Simulation summary

We ran r²SCAN on Pb4Se3Te (space group Pmmm) and found that its unit cell volume is 246.9 Å³ and its number of formula units Z is 1.